First-principles data

r2SCAN+U+rVV10 gives ordered CoBr$_{1.5}$Cl$_{0.5}$ (Pmm2) an electron effective mass parallel to the layers of 6.1 m_e, a density-of-states mass of conduction electrons of 9.9 m_e, an effective density of states in the conduction band at 300 K of 7.9e+20 cm⁻³, a CB1–CB2 separation within the CBM spin channel of 0.01 eV, a m$_h$* of 2.1 m_e and a hole effective mass parallel to the layers of 1.4 m_e. r2SCAN+rVV10 predicts that Ag2SbBr5 (Cm) has an electron effective mass parallel to the layers of 0.66 m_e, a density-of-states mass of conduction electrons of 0.85 m_e, an effective density of states in the conduction band at 300 K of 2e+19 cm⁻³, a gap to the next-higher conduction band of 0.73 eV, a m$_h$* of 2.1 m_e and a hole effective mass parallel to the layers of 1.6 m_e. r2SCAN+rVV10 gives C8H6O5Zn (Pca21) an electron effective mass parallel to the layers of 4.1 m_e, a density-of-states mass of conduction electrons of 3.5 m_e, an effective density of states in the conduction band at 300 K of 1.7e+20 cm⁻³, a gap to the next-higher conduction band of 0.00 eV, a m$_h$* of 6.4 m_e and a hole effective mass parallel to the layers of 4.8 m_e. r2SCAN+rVV10 gives SiPBr (Pmn2$_1$) an electron effective mass parallel to the layers of 0.24 m_e, a density-of-states mass of conduction electrons of 1.0 m_e, an effective density of states in the conduction band at 300 K of 2.6e+19 cm⁻³, a gap to the next-higher conduction band of 1.15 eV, a m$_h$* of 1.3 m_e and a hole effective mass parallel to the layers of 0.95 m_e.